First-principles data

[DFT-HSE06] Mg3ZnS4 (space group P-43m), Mg_i center (remark: further charges may be stable): (0/+2) defect level above the top of the valence band = 3.31 eV, (0/+2) defect level below the bottom of the conduction band = 0.79 eV
[DFT-HSE06] bixbyite indium sesquioxide, Ge_In–F_i center (remark: Ge_In–F_i can rearrange into a lower defect): (0/+1) defect level above the top of the valence band = 0.69 eV, (0/+1) defect level below the bottom of the conduction band = 1.91 eV
[DFT-r2SCAN] alpha-aluminium oxide, F_O–Hf_Al center (remark: some electrons of F_O–Hf_Al(-3) may be the host's own): (-3/-2) defect level above the top of the valence band = 7.04 eV
[r2SCAN with HSE06 band edges] orthorhombic barium metagermanate, Ge_i center: (+2/+4) defect level above the top of the valence band = 1.84 eV, (+2/+4) defect level below the bottom of the conduction band = 3.65 eV, (-2/+2) defect level above the top of the valence band = 4.10 eV, (-2/+2) defect level below the bottom of the conduction band = 1.39 eV